At the r2SCAN level, Mg4Co7As6 (space group Im-3m) shows a bulk modulus of 126 GPa.
At the r2SCAN level, TaRh2Au (space group P4/mmm) shows a bulk modulus of 258 GPa.